Simulation summary

| formula | symmetry | case | theory | remark | result |
|---|---|---|---|---|---|
| barium magnesium carbonate (BaMg(CO₃)₂) | R-3, #148 | fluorine at the oxygen position | HSE06 | further charges may be stable | (+/−) transition level above the valence band 3.43 eV; (+/−) transition level below the conduction band 2.83 eV |
| zirconium ruthenium oxide Zr₃RuO | Cmcm, #63 | chlorine interstitial | r2SCAN | - | Cl-induced change in net cell magnetic moment (one atom added) 0.00 μB |
| Cs₂Pb₂Si₂O₇ | P-3m1, #164 | - | r2SCAN | - | hole effective mass m_h* in the (001) plane 4.1 m0; hole eff. mass (c direction) 36 m0 |
| zinc lead mercury selenide ZnPbHg₆Se₈ | Pm, #6 | - | HSE06 | - | computed direct gap E_g,dir 0.975 eV |
| Sn₄As₂Se | Cmcm, #63 | - | r2SCAN+rVV10 | - | V/N 26 Å^3/atom |
| D019 WIr₃ | P6₃/mmc, #194 | at 300 kelvin | r2SCAN | metallic, and in good metals electrons carry most of the heat; the lattice part leaves out scattering by electrons, so may be too high | carrier thermal conductivity at 300 K according to the Wiedemann–Franz law 41 W/m-K; lattice thermal conductivity (κ_l) along [100] 20 W/m-K; lattice contribution to the b-axis thermal conductivity 20 W/m-K; phonon thermal conductivity parallel to c 34 W/m-K |
| molybdenum chromium antimonide MoCrSb₄ | Cm, #8 | (001) biaxial strain, ε_∥ = +2.4%, ε_⊥ = 0 | HISS | - | magnetization M 0.0 μB per atom |
| La₂MgPt₃Zn₄ intermetallic | P-4m2, #115 | - | r2SCAN | - | color coordinate L* 79; redness (a*) 2; b* 12; CIE 1976 a,b chroma 12 |
| Au5Zn7 | C2/m | - | r2SCAN | - | V/N 17 Å^3/atom |
| Cs₃Y(PO₄)₂ | P2₁, #4 | vacancy on the cesium sublattice, Wyck. 2a, frac. coords. 0.01 0 0.3 | r2SCAN with HSE06 band edges | further charges may be stable | E_ZPL (electron capture, initial charge 0) 4.73 eV; relaxation energy for electron capture in charge state 0 1.24 eV; ⟨ħω⟩ (e⁻ capture, initial q = 0) 74 meV; classical NMP barrier (e⁻ capture, initial charge state 0) 2.46 eV; emission peak energy for radiative electron capture in charge state 0 3.49 eV; photoluminescence linewidth at 300 K for recombination of a conduction-band electron with the defect in charge state 0 0.76 eV |
| Zr2MnZn | P4/mmm | - | r2SCAN | - | ε_2^inter(3 eV) 15; ε_2^inter(5 eV) 8.9 |
| Y2IrAu | P4/mmm | - | r2SCAN | - | nearest-neighbour bond length d(Y–Ir) 2.97 Å; nearest-neighbour bond length d(Y–Au) 3.10 Å |
| Im-3m Na(100) on Fm-3m NaI(100) | - | - | r2SCAN+rVV10 | - | smallest cross-interface atomic separation 3.25 Å; interface dipole (ID) 0.392 eV |
| interface between Ta (110) and ZrO2-terminated BaZrO₃ (001) | - | - | r2SCAN+rVV10 with HSE06 band edges | - | electron Schottky barrier 0.832 eV |
| sodium calcium fluoride Na₂Ca₂F₇ | P-4m2, #115 | - | r2SCAN | - | net magnetization 0.078 T |
| Pt2Ge3SeTe4 | Imm2 | - | HSE06 | - | V/N 23 Å^3/atom |